- CsCl-type ZnTi: PBEsol, harmonic PBEsol vibrational entropy S_vib at 298 K 62.8 J/(mol K), lowest cell-doubling zone-boundary phonon frequency from PBEsol (imaginary frequencies given as negative) 46 cm⁻¹, highest Γ-point phonon frequency without LO-TO splitting (PBEsol) 234 cm⁻¹, mean vibrational frequency calculated with the PBEsol functional 185 cm⁻¹, E_ZPE from PBEsol phonons 34.4 meV per atom, ratio of upper to lower edge frequency of the lowest phonon band gap (PBEsol, 1 if no gap) 1
- hexagonal SnIrEr in P-62m: PBEsol, harmonic PBEsol vibrational entropy S_vib at 298 K 124.5 J/(mol K), lowest cell-doubling zone-boundary phonon frequency from PBEsol (imaginary frequencies given as negative) 45 cm⁻¹, highest Γ-point phonon frequency without LO-TO splitting (PBEsol) 187 cm⁻¹, mean vibrational frequency calculated with the PBEsol functional 116 cm⁻¹, E_ZPE from PBEsol phonons 21.5 meV per atom, ratio of upper to lower edge frequency of the lowest phonon band gap (PBEsol, 1 if no gap) 1.13
- AgAl3S5 in P1: PBEsol, harmonic PBEsol vibrational entropy S_vib at 298 K 243.0 J/(mol K)
- cubic ThSb in Fm-3m: PBEsol, harmonic PBEsol vibrational entropy S_vib at 298 K 89.8 J/(mol K), lowest cell-doubling zone-boundary phonon frequency from PBEsol (imaginary frequencies given as negative) 41 cm⁻¹, highest Γ-point phonon frequency without LO-TO splitting (PBEsol) 162 cm⁻¹, mean vibrational frequency calculated with the PBEsol functional 105 cm⁻¹, E_ZPE from PBEsol phonons 19.6 meV per atom, ratio of upper to lower edge frequency of the lowest phonon band gap (PBEsol, 1 if no gap) 1.48
- rhombohedral DyOF: PBEsol, harmonic PBEsol vibrational entropy S_vib at 298 K 69.0 J/(mol K), lowest cell-doubling zone-boundary phonon frequency from PBEsol (imaginary frequencies given as negative) 59 cm⁻¹, highest Γ-point phonon frequency without LO-TO splitting (PBEsol) 487 cm⁻¹, mean vibrational frequency calculated with the PBEsol functional 288 cm⁻¹, E_ZPE from PBEsol phonons 53.6 meV per atom, ratio of upper to lower edge frequency of the lowest phonon band gap (PBEsol, 1 if no gap) 1
- rhombohedral ZrHoN₂ in R-3m: PBEsol, harmonic PBEsol vibrational entropy S_vib at 298 K 82.8 J/(mol K), lowest cell-doubling zone-boundary phonon frequency from PBEsol (imaginary frequencies given as negative) 98 cm⁻¹, highest Γ-point phonon frequency without LO-TO splitting (PBEsol) 552 cm⁻¹, mean vibrational frequency calculated with the PBEsol functional 317 cm⁻¹, E_ZPE from PBEsol phonons 58.9 meV per atom, ratio of upper to lower edge frequency of the lowest phonon band gap (PBEsol, 1 if no gap) 1.56
- elpasolite YLiCs₂Br₆: PBEsol, harmonic PBEsol vibrational entropy S_vib at 298 K 513 J/(mol K), lowest cell-doubling zone-boundary phonon frequency from PBEsol (imaginary frequencies given as negative) 18 cm⁻¹, highest Γ-point phonon frequency without LO-TO splitting (PBEsol) 223 cm⁻¹, mean vibrational frequency calculated with the PBEsol functional 93 cm⁻¹, E_ZPE from PBEsol phonons 17.2 meV per atom, ratio of upper to lower edge frequency of the lowest phonon band gap (PBEsol, 1 if no gap) 1.37
- monoclinic Bi₂AgNaS₄ in C2: PBEsol, harmonic PBEsol vibrational entropy S_vib at 298 K 312.8 J/(mol K), lowest cell-doubling zone-boundary phonon frequency from PBEsol (imaginary frequencies given as negative) 18 cm⁻¹, highest Γ-point phonon frequency without LO-TO splitting (PBEsol) 254 cm⁻¹, mean vibrational frequency calculated with the PBEsol functional 137 cm⁻¹, E_ZPE from PBEsol phonons 25.6 meV per atom, ratio of upper to lower edge frequency of the lowest phonon band gap (PBEsol, 1 if no gap) 1